DFT results

When Ti<sub>2</sub>MnIr<sub>2</sub>AgAl<sub>2</sub> (space group P-4m2) is calculated with DFT-r2SCAN, the net magnetization is 0.00 μ_B/atom.
When CB electrons in wurtzite-stannite Cu<sub>2</sub>HgSiSe<sub>4</sub> is calculated with HSE06 with spin–orbit coupling, the thermoelectric power (TEP) at 300 K with doping of 1e+18 per cubic centimetre is -229 μV K⁻¹, the thermoelectric power (TEP) at 300 K with doping of 1e+19 per cubic centimetre is -82 μV K⁻¹ and the thermoelectric power (TEP) at 300 K with doping of 1e+20 per cubic centimetre is -24 μV K⁻¹.
We ran DFT-PBEsol on Hf<sub>6</sub>InGaN (space group F-43m) and found that its density of states within about 0.2 eV of the Fermi energy is 0.881 states/eV per atom.
We ran HSE06 with spin–orbit coupling on CB electrons in Mg<sub>2</sub>TaN<sub>3</sub> (space group C2/c) and found that its maximum S²σ/τ at 300 K is 7.6 ×10¹⁰ W/(m K² s), its maximum S²σ/τ at 600 K is 21 ×10¹⁰ W/(m K² s) and its maximum S²σ/τ at 900 K is 36 ×10¹⁰ W/(m K² s).
Experiment gives SrMg2Ga2N4 (tetragonal, I4/m) a density of 4.77 g/cm³ (173 K, calculated from X-ray cell). When SrMg<sub>2</sub>Ga<sub>2</sub>N<sub>4</sub> (space group Cm) is calculated with DFT-r2SCAN, the volumetric mass density is 4.77 g/cm3, the energy relative to competing phases is -28 meV per atom and the crystal binding energy relative to isolated atoms is 4.17 eV atom⁻¹.
We ran Slack's formula on r²SCAN+U's elastic constants on CrIr<sub>2</sub>V<sub>3</sub>O<sub>12</sub> (space group Imm2) and found that its lattice thermal conductivity estimated with the Slack equation at 300 K is 1.7 W m-1 K-1.
When BaV<sub>2</sub>As<sub>2</sub> (space group I4/mmm) is calculated with DFT-r2SCAN, the paramagnetic Curie–Weiss temperature is -893 K.
We ran DFT-r2SCAN on RuZn<sub>7</sub> (space group Fm-3m) and found that its unscreened free-carrier plasma energy ħω_p is 5.01 eV, its lowest plasmon energy is 13.63 eV, its total solar absorptance of an opaque surface is 40 %, its visible light transmittance of a 10 nm film is 12 % and its average interband dielectric loss factor ε″ over the 800–2500 nm band is 28.
When HoCu4Cd(100) surface (space group F-43m, No. 216) (top layer half a plane of Ho, then 2 Cu) is calculated with DFT-r2SCAN, the workfunction is 3.14 eV.
We ran r²SCAN+rVV10 and r²SCAN on CdSnAsP (space group Cc) (remark: signs depend on the cell's orientation) and found that its piezoelectric polarisation per unit strain, e<sub>11</sub> is -0.05 C/m², its piezoelectric polarisation per unit strain, e<sub>12</sub> is -0.02 C/m², its piezoelectric polarisation per unit strain, e<sub>13</sub> is -0.02 C/m², its piezoelectric polarisation per unit strain, e<sub>15</sub> is -0.09 C/m², its piezoelectric polarisation per unit strain, e<sub>24</sub> is 0.10 C/m² and its piezoelectric polarisation per unit strain, e<sub>26</sub> is 0.04 C/m².
When the (101) face of Li<sub>2</sub>C<sub>2</sub> (space group Immm) is calculated with DFT-r2SCAN, the surface energy γ is 0.35 J m⁻².
When Li<sub>3</sub>Cu<sub>2</sub>HP<sub>4</sub>O<sub>14</sub> (space group P-1) is calculated with r²SCAN+U, the copper 3d occupation number per atom is 9.2, the barycentre of the filled part of the Cu 3d band referenced to the valence band edge E<sub>v</sub> is -3.14 eV, the hydrogen 1s occupation number per atom is 0.4, the barycentre of the filled part of the H 1s band referenced to the valence band edge E<sub>v</sub> is -7.56 eV, the phosphorus 3p occupation number per atom is 1.1 and the barycentre of the filled part of the P 3p band referenced to the valence band edge E<sub>v</sub> is -5.29 eV.
We ran r²SCAN+U+rVV10 on RbNiInCl6 (space group P312, No. 149) and found that its valence-band effective DOS at 300 K is 5.3e+20 per cm³, its separation of the two highest valence bands in the VBM spin channel is 0.00 eV and its energy offset to the valence-band maximum of the other spin channel is 0.30 eV.
We ran r²SCAN+rVV10 on the cubic Cu<sub>15</sub>Si<sub>4</sub>(100)/tetragonal Ba<sub>2</sub>SnO<sub>4</sub>(001) interface and found that its closest atomic contact across the interface is 1.71 Å and its interface dipole barrier is 3.60 eV.
When a film of cubic SiGe(110) on cubic Bi<sub>2</sub>Sn<sub>2</sub>O<sub>7</sub>(110) is calculated with r²SCAN+rVV10 with HSE06 band edges, the ΔE<sub>v</sub> (SiGe relative to Bi<sub>2</sub>Sn<sub>2</sub>O<sub>7</sub>) is 2.68 eV and the ΔE<sub>c</sub> (SiGe relative to Bi<sub>2</sub>Sn<sub>2</sub>O<sub>7</sub>) is 0.176 eV.
We ran DFT-r2SCAN on YAgCr<sub>2</sub>O<sub>8</sub> (space group I-4) and found that its square root of the per-axis mean-square displacement (MSD) of Ag at 0 K is 0.044 Å, its square root of the per-axis mean-square displacement (MSD) of Y at 0 K is 0.038 Å, its square root of the per-axis mean-square displacement (MSD) of Cr at 0 K is 0.039 Å and its square root of the per-axis mean-square displacement (MSD) of O at 0 K is 0.061 Å.
We ran DFT-r2SCAN on La<sub>5</sub>In<sub>2</sub>Sn<sub>2</sub> (space group Cmce) and found that its La 5d projected DOS at the Fermi level (states/eV per La atom) is 0.94, its La 4f projected DOS at the Fermi level (states/eV per La atom) is 0.096, its In 5s projected DOS at the Fermi level (states/eV per In atom) is 0.028, its In 5p projected DOS at the Fermi level (states/eV per In atom) is 1.00, its Sn 5s projected DOS at the Fermi level (states/eV per Sn atom) is 0.018 and its Sn 5p projected DOS at the Fermi level (states/eV per Sn atom) is 0.22.
We ran LAK on Pb<sub>3</sub>GeSn<sub>2</sub> (space group P3m1) (remark: doubtful: it includes the strain energy of another functional's geometry) and found that its formation energy from the elements is 0.14 eV atom⁻¹.
We ran SevenNet-0 (machine-learned potential) on Sr<sub>2</sub>ScTaO<sub>6</sub> (space group P4/mmm) and found that its lowest optical-branch frequency at the BZ center (negative for an imaginary mode) is -69.58 cm^-1.
When Pd3PtSi4 (space group Pm) is calculated with DFT-r2SCAN, the unscreened free-carrier plasma energy ħω_p is 5.17 eV, the smallest eigenvalue of the unscreened plasma frequency tensor is 4.62 eV, the lowest plasmon energy is 20.13 eV, the total solar absorptance of an opaque surface is 47 %, the visible light transmittance of a 10 nm film is 27 % and the width of the photon-energy range with hyperbolic dispersion is 0.00 eV.
We ran DFT-r2SCAN on ilmenite-type LiNbO3 (space group R-3) and found that its mean Bader effective charge Q<sub>B</sub> of Li is 0.92 e, its mean Bader effective charge Q<sub>B</sub> of Nb is 2.80 e and its mean Bader effective charge Q<sub>B</sub> of O is -1.24 e.
We ran r²SCAN+U on scheelite-type EuMoO<sub>4</sub> and found that its volume is 13.7 Å³/atom.
When BaMgCu (space group I4/mmm) is calculated with DFT-r2SCAN, the width of the photon-energy range with hyperbolic dispersion is 0.00 eV and the average interband dielectric loss factor ε″ over the 800–2500 nm band is 31.
We ran DFT-HSE06 on BAl<sub>3</sub>P<sub>3</sub>As (space group Pm) and found that its volume is 18.7 Å³/atom.